Computed values

Within r²SCAN, MgSb₂Te₄ (space group R3̄m) is found to have a λ (r2SCAN, 0.1 holes/atom) of 0.38, a r2SCAN ωln for hole doping of 0.1 per atom of 8.7 meV, an anisotropic Tc at a doping of 0.1 holes per atom (r2SCAN) of 0.3 K and a r2SCAN-calculated critical temperature for superconductivity at a hole doping level of 0.1 per atom of 0.2 K.